We ran revPBE on ThS [Fm-3m] and found that its formation energy per atom is -1.8 eV per atom. Experiment gives ThS (Fm-3m) a formation enthalpy of -94.5 kcal/mol (single crystal, 298 K).